{"formula": "Cu2SrSiS4", "sg": "I-42m, No. 121", "xc": "DFT (LDA)", "mean atomic volume [Å³ per atom]": 18.6}
{"formula": "SnP2S6", "sg": "R3, No. 146", "case": "free carriers (electrons)", "xc": "HSE06 + SOC", "maximum PF/τ at 300 K with a Seebeck coefficient of at least 100 μV/K in magnitude [×10¹⁰ W/(m K² s)]": 12}
{"formula": "MgYInSiO6", "sg": "R3", "xc": "PBE0", "calculated band gap [eV]": 5.11}
{"formula": "SrMo6S8", "sg": "R-3", "xc": "DFT-r2SCAN", "maximum phonon frequency [cm^-1]": 440, "mean vibrational frequency [cm^-1]": 229, "equivalent Debye temperature for the first phonon frequency moment [K]": 439, "maximum phonon gap [cm^-1]": 70, "ZPE [meV per atom]": 42.5, "cv at 298 K [J/(g K)]": 0.363}
{"formula": "InGa3AlAs2Sb3", "sg": "Cm", "xc": "r2SCAN+rVV10", "electron effective mass m* [m₀]": 0.05}
{"formula": "copper indium telluride (110) on lanthanum phosphide (100), lattice match 2", "xc": "r2SCAN+rVV10", "work of interfacial separation [J m-2]": 0.790, "minimum interfacial distance [Å]": 2.23, "interface dipole barrier [eV]": 1.18}
{"formula": "MgZnPdF6", "sg": "P-31c", "case": "at 300 K", "xc": "DFT-r2SCAN", "a-axis lattice thermal conductivity of a single 100 nm grain [W m-1 K-1]": 4.7, "lattice thermal conductivity along the b axis within a single 100 nm grain [W m-1 K-1]": 4.7, "phonon thermal conductivity in the c direction inside one 100 nm grain [W m-1 K-1]": 4.0}
{"formula": "SnTiO4", "sg": "I41md, No. 109", "case": "Al substituting for Ti, optimal growth conditions for forming the defect", "xc": "r2SCAN with HSE06 band edges", "remark": "further charges may be stable", "defect formation energy at the valence band maximum (q = +1) [eV]": 2.06, "defect formation energy at the valence band maximum (q = 0) [eV]": 1.56, "defect formation energy at the valence band maximum (q = -1) [eV]": 2.12}